Computed values

Task: estimate the PET-OMat-S (machine-learned potential) result for TiSeO5 [C2/c, No. 15].
Answer: frequency of the lowest Γ-point optical mode (negative values denote imaginary frequencies) -263.4 cm⁻¹

Q: What does r2SCAN give for the point defect Zn_{Ir} in tetragonal VIr (1 in 16)?
A: The substitutional energy is 0.70 eV.

Q: What does r2SCAN give for Sr2CaGeO [P4/mmm]?
A: The imaginary part of the interband dielectric function at 3 eV is 11 and the imaginary part of the interband dielectric function at 5 eV is 3.5.

Q: What does PBEsol give for GaSbS2 [P2/c, No. 13]?
A: The density of states within about 0.4 eV of the Fermi energy is 0.132 states/eV per atom and the frequency of the highest optical mode at Γ in the computed cell is 341.9 cm⁻¹.